Simulation summary

Q: What does the study of adsorption in HSE06 (starting from r²SCAN's structures) give for the NbRu6Al5 (001) surface (Immm)?
A: The energy of hydrogen adsorption with the Heyd–Scuseria–Ernzerhof (HSE06) functional is -0.91 eV, the HSE06 adsorption energy of CO is -2.231 eV and the HSE06-calculated ΔE_H* − ΔE_CO* is 1.32 eV.

Task: estimate the r2SCAN result for the 119Sn Mössbauer spectrum of V2CuSn (P4/mmm).
Answer: Sn IS vs. CaSnO3 or SnO2 1.49 mm/s, Sn Mössbauer ΔEQ 0.92 mm/s, Vzz at the Sn nucleus -11.0 ×10²¹ V/m² and quadrupole asymmetry parameter for tin 0.00

Task: estimate the HSE06 result for Hf2ZrFe2Pd2As4 (Pm).
Answer: calculated band gap Eg 0.00 eV

Q: What does HSE06 give for Ca3Bi2 (P-3m1)?
A: The calculated band gap Eg is 1.01 eV.

Task: estimate the r2SCAN result for CaCuGa4 (Cmcm).
Answer: ρλ product along the least favorable axis 16.8 ×10⁻¹⁶ Ω m²

Q: What does PBEsol give for a 2D form of In2Si2P3Br3 (in the Al2Si2P3Br3 lattice) (remark: doubtful)?
A: The IP is 5.48 eV.

Task: estimate the HSE06 result for CaCo2F6 (P-31m).
Answer: highest Co on-site moment magnitude within atom-centered spheres 2.66 Bohr magnetons

Q: What does r²SCAN+D3(BJ) give for Hf2TaSe3Te3 (P3m1) (-4.5% biaxial strain in the (0001) plane, other dimensions held) (remark: doubtful)?
A: The density of states within about 0.2 eV of the Fermi energy is 0.409 states/eV per atom.